Computed values

PET-OMat-S (machine-learned potential) run on rhombohedral Ta2IrCo3 (No. 166) finished: conventional cell volume (hexagonal axes, 18 atoms) = 243.3 Å³